DFT results

* Heusler TiRu2Al: MACE-MPA-0 (machine-learned potential) unit cell volume (16 atoms) 228.0 Å³
* LiCuIn2Se4 (space group I-42m, No. 121): DFT (r2SCAN) unit cell volume (16 atoms) 404.6 Å³
* PtCo3Ge2Si2 (space group Pm, No. 6): DFT (LDA) unit cell volume (Z = 1) 101.8 Å³
* Zn2SeS (space group P-4m2, No. 115): PET-OMAD-S+D3(BJ) (machine-learned potential) unit cell volume (4 atoms) 80.48 Å³
* Hf3Mn2Ag (space group P4/mmm): hybrid DFT (HSE06) cell volume (6 atoms) 103.3 Å³
* BiCu2InSe4 (space group I-42m): r2SCAN+rVV10 volume of the unit cell (Z = 2) 412.8 Å³
* In3Ga2As2Sb3 (space group R3m): DFT (r2SCAN) unit-cell volume (hexagonal axes) 899.3 Å³, number of atoms in the cell 30
* L12 Ni3In: HSEsol (remark: doubtful) conventional cell volume (4 atoms) 49.84 Å³, volume per atom 12.46 Å³
* MgLaSc2Pt2 (space group C2/m, No. 12): MACE-MPA-0 (machine-learned potential) cell volume 266.4 Å³, number of formula units Z 2, volume per atom 22.20 Å³
* In3GaP4 (space group P3m1): GFN1-xTB (tight binding) unit cell volume (8 atoms) 202.7 Å³
* U2VO7(PO4) (space group I-4m2, No. 119): DFT-PBEsol unit cell volume (30 atoms) 584.1 Å³
* GaIn3As2PSb (space group Pm): DFT (LDA) unit cell volume (8 atoms) 216.3 Å³
* MgTe (space group Cmc21): DFT (LDA) conventional cell volume (Z = 4) 263.4 Å³
* normal spinel MnGa2O4: DFT-PBEsol unit cell volume 600.0 Å³, number of formula units Z 8, volume per atom 10.71 Å³
* HgWO4 (space group C2/c, No. 15): DFT-PBE cell volume V 349.4 Å³, number of formula units Z 4, volume per atom 14.56 Å³
* cubic perovskite RbCoF3: vdW-DF2 unit cell volume (Z = 1) 75.30 Å³
* MgCd2Te3 (space group Imm2, No. 44): DFT-PBEsol conventional cell volume 407.2 Å³, number of formula units Z 2
* Ag4NiMnAl2O8 (space group P2/m, No. 10): r2SCAN+U unit-cell volume (16 atoms) 181.9 Å³
* NbP (space group R3m, No. 160): AM05 cell volume V (hexagonal axes, Z = 6) 187.2 Å³
* CsHBrI (space group Pm, No. 6): DFT-PBEsol conventional cell volume (Z = 1) 163.7 Å³
* YCu3Ga2 (space group Cmmm, No. 65): DFT-PBEsol unit cell volume 182.2 Å³, number of formula units Z 2, volume per atom 15.18 Å³
* hexagonal-diamond Ge (space group P63/mmc, No. 194): DFT (r2SCAN) volume of the conventional unit cell (4 atoms) 91.53 Å³
* InBr3 (space group C2/m, No. 12): MS2 volume of the unit cell 541.4 Å³, number of formula units Z 4
* Tl2NbO3F (space group I4mm): LAK unit cell volume (Z = 2) 246.3 Å³